{"compound": "MnPdSb6", "space_group": "C2/m", "method": "r2SCAN+rVV10", "unit cell volume (32 atoms) [Å³]": 842.9, "volume per atom [Å³]": 26.34}
{"compound": "Cs₂PdTeO₆", "space_group": "P3̄m1, no. 164", "method": "B3LYP", "unit cell volume (10 atoms) [Å³]": 205.2, "volume per atom [Å³]": 20.52}
{"compound": "Ga₄AsP₃", "space_group": "P4̄3m, no. 215", "method": "r²SCAN", "unit cell volume [Å³]": 166.8, "number of formula units Z": 1}
{"compound": "NiO(OH)", "space_group": "Cm, no. 8", "method": "r2SCAN+U", "unit cell volume (Z = 2) [Å³]": 65.68, "volume per atom [Å³]": 8.210}
{"compound": "AgTlRuF₆", "space_group": "F4̄3m, no. 216", "method": "r²SCAN", "unit cell volume (36 atoms) [Å³]": 549.3, "volume per atom [Å³]": 15.26}
{"compound": "In₅BN₅P", "space_group": "Cm, no. 8", "method": "r²SCAN", "unit cell volume (24 atoms) [Å³]": 369.9}
{"compound": "OsAlGe", "space_group": "P4mm, no. 99", "method": "r²SCAN", "unit cell volume (3 atoms) [Å³]": 49.02}
{"compound": "RhCu₇", "space_group": "P6̄m2, no. 187", "method": "GGA-PBEsol", "unit cell volume (Z = 1) [Å³]": 103.7}
{"compound": "Sr2Tl2Se5", "space_group": "Ima2", "method": "PET-OMAD-S (machine-learned potential)", "unit cell volume [Å³]": 1091, "number of formula units Z": 4, "volume per atom [Å³]": 30.31}
{"compound": "Sr3Au2Zn3", "space_group": "Cmcm", "method": "r²SCAN", "unit cell volume (32 atoms) [Å³]": 853.1, "volume per atom [Å³]": 26.66}
{"compound": "HgBr", "space_group": "I4/mmm, no. 139", "method": "PBEsol+D3(BJ)", "remark": "doubtful: it relaxed to a cell whose proportions differ from the given one's by over 8%", "unit cell volume [Å³]": 199.9, "number of atoms in the cell": 8}
{"compound": "Mg₃WO₆", "space_group": "R3̄, no. 148", "method": "r²SCAN", "unit cell volume (hexagonal axes, 60 atoms) [Å³]": 653.4}
{"compound": "Rb2TeBrF6", "space_group": "Fm-3m", "method": "GGA-PBEsol", "unit cell volume (Z = 4) [Å³]": 954.5, "volume per atom [Å³]": 23.86}
{"compound": "MgYZn₂Pb", "space_group": "I4̄m2, no. 119", "method": "OFR2", "unit cell volume (10 atoms) [Å³]": 210.1}
{"compound": "O", "space_group": "Cmcm, no. 63", "method": "r2SCAN+D3(BJ)", "remark": "doubtful", "unit cell volume (8 atoms) [Å³]": 92.52}
{"compound": "BaMgTl₂Cl₆", "space_group": "R3̄, no. 148", "method": "GGA-PBEsol", "unit cell volume (hexagonal axes, Z = 3) [Å³]": 899.4}